With r²SCAN, we obtain for TiPt₃Ga (space group C2/c) an average QTAIM charge of Ti of 1.62 e, an average QTAIM charge of Pt of -0.77 e and an average QTAIM charge of Ga of 0.69 e.

With r²SCAN+rVV10, we obtain for ScTa₂S₆ (space group C2/m) an average QTAIM charge of Sc of 1.81 e, an average QTAIM charge of Ta of 2.11 e and an average QTAIM charge of S of -1.00 e.

Calculations on Ba₄YPd₃O₁₂ (space group R-3m) with r²SCAN yield an average QTAIM charge of Ba of 1.62 e, an average QTAIM charge of Y of 2.18 e, an average QTAIM charge of Pd of 1.49 e and an average QTAIM charge of O of -1.09 e.

Calculations on Ag2Ni2SbO6 (space group C2/m) with r²SCAN+U yield an average QTAIM charge of Ag of 0.64 e, an average QTAIM charge of Ni of 1.37 e, an average QTAIM charge of Sb of 2.99 e and an average QTAIM charge of O of -1.17 e.

Calculations on CsErP₂O₇ (space group P2₁/c) with r²SCAN yield an average QTAIM charge of Cs of 0.91 e, an average QTAIM charge of Er of 2.33 e, an average QTAIM charge of P of 3.88 e and an average QTAIM charge of O of -1.57 e.

Calculations on Rb3SmY2S6 (space group C2/m) with r²SCAN+rVV10 yield an average QTAIM charge of Rb of 0.80 e, an average QTAIM charge of Sm of 1.96 e, an average QTAIM charge of Y of 2.04 e and an average QTAIM charge of S of -1.41 e.

With r²SCAN, we obtain for Mn4Co4GeSi3 (space group Pm) an average QTAIM charge of Mn of 0.73 e, an average QTAIM charge of Co of -0.62 e, an average QTAIM charge of Ge of -0.39 e and an average QTAIM charge of Si of -0.02 e.

With r²SCAN, we obtain for YIr₂ (space group P6₃/mmc) an average QTAIM charge of Y of 1.72 e and an average QTAIM charge of Ir of -0.86 e.

With r²SCAN, we obtain for YNiGa (space group Pnma) an average QTAIM charge of Y of 1.62 e, an average QTAIM charge of Ni of -1.01 e and an average QTAIM charge of Ga of -0.61 e.

Calculations on YbIr₃B₂ (space group P6/mmm) with r²SCAN yield an average QTAIM charge of Yb of 1.48 e, an average QTAIM charge of Ir of -0.55 e and an average QTAIM charge of B of 0.09 e.

Calculations on C₃₂H₂₆N₂O₁₂ (space group P-1) with r²SCAN+rVV10 yield an average QTAIM charge of C of 0.38 e, an average QTAIM charge of H of 0.18 e, an average QTAIM charge of O of -1.20 e and an average QTAIM charge of N of -1.26 e.

Calculations on Ca7Y (space group Fm-3m) with r²SCAN yield an average QTAIM charge of Ca of 0.64 e and an average QTAIM charge of Y of -4.49 e.